Ni4NaO5 (space group P-1), double counting: following, bands: r2scan, kelvin: 600 by r²SCAN+DMFT at 600 K => relative resistivity variation (assumed scattering rate 1/τ → 0.1/τ) 6 %, paramagnetic DMFT electronic thermal conductivity at 600 K 2.0 W m⁻¹ K⁻¹
hexagonal Mn5Si3 by PBEsol+DMFT at 600 K with a fixed double counting, paramagnetic => band gap of the paramagnetic state from DMFT 0.0 eV, largest equal-time local moment along one axis in DMFT 3.04 μ_B, long-lived local magnetic moment (DMFT) 2.63 μ_B; vs measured: band gap 0 eV (metallic, no gap)
CoRu3Nb2 (space group R-3m), in the unit cell of Nb2Fe3Co by r²SCAN-L => density of electronic states g(E) within roughly 0.2 eV on either side of the Fermi level 1.005 states/eV per atom
ordered Hf2.5Zr0.5GaN (space group Amm2) by DFT-PBEsol => lowest zone-center optical phonon frequency (negative if imaginary) 88.20 1/cm
Mg2In8Bi (space group P4/mmm) by DFT-r2SCAN => atomic volume 26.4 Å^3/atom
Ir2Mg2La (space group I4/mmm) by DFT-r2SCAN => elastic stiffness C11 144 GPa, elastic stiffness C12 47.3 GPa, elastic stiffness C13 81.0 GPa, elastic stiffness C33 166 GPa, elastic stiffness C44 7.6 GPa, elastic stiffness C66 35.6 GPa
Cu2GaAlS4 (space group I-4) by DFT-r2SCAN => ∂E_g/∂p 64.3 meV/GPa, calculated volumetric deformation potential of the energy gap -5.60 eV, calculated direct band gap deformation potential ∂E_g,dir/∂ln V -5.60 eV, K 87.2 GPa
CoRh4(11-20) slab (space group R-3m), 5.3 Å thick film by DFT-PBEsol => work function 4.80 eV
GdCdTiSbO7 (space group Imma) by DFT-r2SCAN => magnitude of the spin contribution to the gadolinium magnetic moment in the presence of SOC 6.82 μ_B
MnH2Br4 (space group P-1) by r²SCAN+U+rVV10 => electron effective mass along the a axis 0.70 mₑ
MgAu3 (space group P63/mmc) by DFT-r2SCAN => unscreened Drude plasma frequency ħω_p 7.44 eV, minimum Drude plasma frequency over polarization directions 7.05 eV, LSPR quality factor −ε′/ε″ (λ = 633 nm) 2.7, total solar absorptance of an opaque surface 19 %, VLT (10 nm film) 44 %, width of the hyperbolic region 0.00 eV
InZn4Pt3Sr2 (space group P-4m2) by DFT-r2SCAN => In 5p orbital occupancy per atom 2.8, occupied In 5p band center relative to the Fermi level -2.98 eV
Ag7Au2In2Sn (space group Imm2) by DFT-r2SCAN => ⟨q_Bader⟩(Ag) -0.05 e, ⟨q_Bader⟩(Au) -0.58 e, ⟨q_Bader⟩(In) 0.63 e, ⟨q_Bader⟩(Sn) 0.25 e
V3Ru4Cu (space group R-3m) by DFT-r2SCAN => density of electronic states at ε_F 0.29 per eV per atom
AuBaTeF (space group P4/nmm), p-type conduction by r²SCAN+SOC (remark: The undoped crystal's own electrons and holes change the coefficient by 10 μV/K or more up to 10¹⁸ per cm³ at 900 K, and the second set's often at heavier doping and lower temperature too. Those values hang on the gap, and on giving electrons and holes the same relaxation time. r2SCAN usually makes a gap too narrow. HSE06 gives these bands a gap of 1.33 eV) => peak relaxation-time-normalized power factor at 600 K 17 ×10¹⁰ W/(m K² s), peak relaxation-time-normalized power factor at 900 K 29 ×10¹⁰ W/(m K² s)
HgCsCl2 (space group I4/mmm) by r²SCAN+rVV10 => volume-normalized absorption cross section of a small nanosphere in water (400–700 nm) 14 μm²/μm³, volume-normalized absorption cross section of a small nanosphere in water (700–1350 nm) 3.7 μm²/μm³